| formula | symmetry | case | method | electron effective mass [electron masses] |
|---|---|---|---|---|
| monoclinic C6O3N6 | P2_1, #4 | - | r²SCAN+rVV10 | 3.10 |
| orthorhombic YAl2GaN4 | Cmmm, #65 | on the lattice of ScAl2GaN4 | hybrid DFT (HSE06) | 0.41 |
| monoclinic K2HoBiS4 | P2/m, #10 | - | r²SCAN+rVV10 | 0.47 |
| orthorhombic LaOSe | Cmce, #64 | - | DFT (r2SCAN) | 0.52 |
| monoclinic silver dinitrate | P2_1/c, #14 | - | r²SCAN+rVV10 | 3.20 |
| trigonal Li2CeP2 | P-3m1, #164 | - | DFT (r2SCAN) | 24.00 |
| C17H10Br2O4S | P-1 | - | r²SCAN+rVV10 | 7.10 |
| monoclinic K4BaGe3O9 | C2, #5 | - | DFT (r2SCAN) | 0.47 |
| monoclinic W2Mo2S2Te5Se | Cm, #8 | - | rev-vdW-DF2 | 0.62 |
| rhombohedral Ag4CuCl5 | R3m, #160 | - | r²SCAN+rVV10 | 0.32 |
| monoclinic Cd2TiO4 | C2/m, #12 | - | r²SCAN+rVV10 | 0.40 |
| rhombohedral ordered Cd0.6Hg0.4Te | R3m, #160 | - | hybrid DFT (HSE06) | 0.05 |
| 1T-PtS2 | P-3m1 | +6.75% shear strain between [11-20] and [0001] | optB88-vdW | 0.27 |
| Ce4HfO10 | R-3m | - | DFT (r2SCAN) | 18.00 |
| rhombohedral K3LiPb3O8 | R-3m, #166 | - | DFT (r2SCAN) | 0.41 |
| monoclinic La2CdO4 | C2/m, #12 | - | DFT (r2SCAN) | 0.73 |